Calculated properties

compound, symmetry, system, theory, remark, result
orthorhombic SiAs2, Pbam, "O on As's site, site 4g at 0.17 0.29 0, in the growth that favours it most", r2SCAN+rVV10 with HSE06 band edges, -, "formation energy (charge +1, Fermi level at VBM) 2.21 eV; formation energy (charge 0, Fermi level at VBM) 2.56 eV; formation energy (charge -1, Fermi level at VBM) 3.52 eV"
BeCd3S4, P-43m, "V_Cd, at the allowed chemical potentials that minimize its formation energy", r2SCAN with HSE06 band edges, further charges may be stable, "formation energy (charge +4, Fermi level at VBM) 0.33 eV; formation energy (charge +2, Fermi level at VBM) 0.58 eV; formation energy (charge 0, Fermi level at VBM) 2.68 eV; formation energy (charge -1, Fermi level at VBM) 3.21 eV; formation energy (charge -2, Fermi level at VBM) 4.60 eV"